First-principles data

DFT (r2SCAN) run on half-Heusler HfPtGe finished: E_f = -1.1 eV/atom
r2SCAN+U run on apatite-type Ba₅Mn₃O₁₂Cl finished: avg. Bader vol. (Ba) = 24.3 Å³, avg. Bader vol. (Mn) = 7.9 Å³, avg. Bader vol. (Cl) = 29.6 Å³, avg. Bader vol. (O) = 16.3 Å³
r2SCAN+rVV10 with HSE06 band edges run on ZnTe [P6₃mc], Zn self-interstitial, growth conditions giving the lowest defect formation energy (remark: further charges may be stable) finished: defect formation energy E^f for a mid-gap Fermi level = 2.04 eV
DFT (r2SCAN) run on Ra₂LaRuO₆ [Fm-3m] finished: electric field gradient (EFG) Vzz at radium nuclei = 0.50 ×10²¹ V/m², electric field gradient (EFG) Vzz at lanthanum nuclei = -0.26 ×10²¹ V/m², absolute value of eQV_zz/h at the lanthanum nucleus = 1.28 MHz, highest pure quadrupole resonance frequency of lanthanum = 0.274 MHz, electric field gradient (EFG) Vzz at ruthenium nuclei = 0.029 ×10²¹ V/m²
r2SCAN shifted to the HSE06 gap + spin-orbit coupling run on ordered TlBr₀.₅Cl₀.₅ [Fm-3m] finished: direct optical absorption coefficient α at λ = 589 nm = 0.00 per μm, maximum theoretical PV efficiency for a 0.5-micrometer-thick absorber (direct absorption only) = 11.2 %
PET-OMat-S+D3(BJ) (machine-learned potential) run on 2H-WSe₂, biaxially strained by +2.25% in the (0001) plane finished: lowest optical phonon frequency at Γ (imaginary shown as negative) = 21.41 cm⁻¹
DFT (r2SCAN) run on LaNiSb [F-43m] finished: highest phonon frequency ω_max = 172 cm⁻¹, frequency of the highest longitudinal optical (LO) mode at the Γ point = 167 cm⁻¹, ⟨ωph⟩ = 114 cm⁻¹, Debye temperature from the mean lattice vibrational frequency = 218 K, largest gap in the phonon spectrum = 0 cm⁻¹, zero-point energy = 21.1 meV per atom
DFT (r2SCAN) run on inverse perovskite Sc₃InN finished: DOS within ~0.4 eV of EF = 0.461 states/eV per atom
DFT (r2SCAN) run on CoPd6Pt [C2/m] finished: plasma energy = 4.40 eV, root-mean-square Fermi velocity = 3.08 ×10⁵ m/s, product of resistivity and mean free path = 10.2 ×10⁻¹⁶ Ω m², minimum plasma frequency = 4.15 eV, largest principal plasma frequency = 4.57 eV, ρλ product along the best axis = 9.55 ×10⁻¹⁶ Ω m²
DFT (r2SCAN) run on LaOsGeSi [P2₁/m] finished: bare intraband plasma frequency ħω_p = 3.29 eV, minimum Drude plasma frequency over polarization directions = 2.68 eV, lowest plasmon frequency = 16.02 eV, solar absorptance αs (opaque) = 53 %, visible light transmission (VLT) through a 10 nm film = 30 %, hyperbolic window width = 0.00 eV
DFT (r2SCAN) run on Y2CoIr4Si3 [P-4m2] finished: d ln M/d ln V = 0.69, bulk modulus B = 191 GPa
DFT (r2SCAN) run on triclinic hilgardite (Ca₂B₅O₉Cl·H₂O) [P1] finished: bulk/shear modulus ratio = 1.70, P-wave velocity VP = 7.67 km/s, transverse sound velocity = 4.40 km/s, mean sound velocity vm = 4.89 km/s, θD = 670 K, κL,min = 1.9 W/(m K)
r2SCAN with HSE06 band edges run on Na2BeB2O5 [C2/c], F on O's site, site 8f at 0.17 0.09 0.87, in the growth that favours it most finished: energy of formation for net charge +1 with the electron chemical potential at the VBM = -2.57 eV, energy of formation for net charge 0 with the electron chemical potential at the VBM = 2.83 eV, energy of formation for net charge -1 with the electron chemical potential at the VBM = 7.33 eV
DFT (r2SCAN) run on LaCo₄B [P6/mmm] finished: magnetization = 0.64 T, spin polarisation at the Fermi level = -42 %; vs observed: saturation moment per atom = 0.533 μB (CeCo4B type)
r2SCANh run on monoclinic MgWO₄ (remark: without LO-TO splitting) finished: top zone-centre optical mode = 938 cm⁻¹; vs observed: highest zone-centre phonon = 916.8 cm⁻¹ (wolframite, 298 K, highest Raman-active mode, Ag; infrared modes not listed, Raman spectroscopy)
DFT (r2SCAN) run on Sr₂FeScAsO₃ [P4/nmm] finished: E(VB) − E(VB−1) in the spin channel of the valence-band maximum = 0.58 eV
DFT (PBEsol) run on GaTaO4 [C2/m], (110) surface, 7.2 Å film finished: surface ionization potential (IP) = 7.1 eV
HSE06+BSE run on AuGaSe2 [P42/m] finished: median optical excitation energy = 5.411 eV
DFT (r2SCAN) run on Pt₃B [Imm2] finished: ε2^inter(3 eV) = 10, ε2^inter(5 eV) = 7.5
r2SCAN shifted to the HSE06 gap run on SrCa₂IrO₅ [Immm] finished: electronic contribution to the dielectric constant = 15.1, double refraction at long wavelengths = 3.911, birefringence at a wavelength of 589 nm = 2.093, threshold energy for direct absorption of 1 per micrometer = 1.05 eV, calculated onset energy in excess of the band gap Eg = 0.10 eV
DFT (r2SCAN) run on Er₃Cu₄Sn₄ [C2/m] (remark: metallic, and in good metals electrons carry most of the heat) finished: bulk/shear modulus ratio = 1.76, P-wave velocity VP = 4.20 km/s, transverse sound velocity = 2.39 km/s, mean sound velocity vm = 2.66 km/s, θD = 291 K, κL,min = 0.68 W/(m K)
r2SCAN+U run on Li₄V₃(CO₃)₆ [P-1] finished: E_f = -2.0 eV/atom
r2SCAN+U run on Tutton's salt Cs₂Ni(SO₄)₂·6H₂O finished: shear modulus μ = 9.9 GPa, Young modulus = 26.5 GPa, Poisson's ratio ν = 0.34, D_calc = 2.90 g/cm3, bulk modulus B = 28.1 GPa, universal anisotropy index A^U = 0.97
DFT (LDA) run on ordered Al₀.₆In₀.₄As₀.₄Sb₀.₆ [Cm] (remark: doubtful: it includes the strain energy of another functional's geometry) finished: E_f = -0.2 eV/atom
PET-MAD, on structures that it relaxed and DFT didn't run on (1 0 1)-oriented RhSe₂ surface [Pnma] (remark: on (101), C next to Rh, H to Rh and Se) finished: activation energy for dissociative chemisorption of CH₄(g) (ML potential energies and geometries) = 0.98 eV, dissociation barrier of adsorbed CH₄ (MLIP, on MLIP-relaxed structures) = 1.19 eV, transition-state energy ETS for dissociative adsorption of CH₄ (ML force field for both relaxation and energies) = 0.98 eV
DFT (r2SCAN) run on ordered Hf₀.₅Ti₀.₅O₂ [Pca2₁] finished: average volume per atom = 11 Å³ per atom
DFT (r2SCAN) run on CsTlO₂ [R-3m], biaxially strained by -0.75% in the (0001) plane finished: perpendicular strain ε⊥ along the (0001) normal = 0.458 %
DFT (r2SCAN) run on RhIr₃Ge₄ [Pm] finished: N(EF) = 0.49 per eV per atom
r2SCAN with HSE06 band edges run on Zn₄V₂O₉ [P2₁], Zn self-interstitial, growth conditions giving the lowest defect formation energy finished: energy of formation for net charge +2 with the electron chemical potential at the VBM = -3.25 eV, energy of formation for net charge 0 with the electron chemical potential at the VBM = 2.56 eV
hybrid DFT (HSE06) run on TiSn₂SiO₆ [R3m] finished: average volume per atom = 11 Å³ per atom
DFT (r2SCAN) run on Ca₂MgRh₅B₂ [P4/mbm] finished: avg. Bader charge (Ca) = 1.31 e, avg. Bader charge (Mg) = 1.55 e, avg. Bader charge (Rh) = -0.82 e, avg. Bader charge (B) = -0.03 e
DFT (r2SCAN) run on PdZrF₆ [Fm-3m] finished: avg. Bader vol. (Pd) = 15.0 Å³, avg. Bader vol. (Zr) = 9.9 Å³, avg. Bader vol. (F) = 16.5 Å³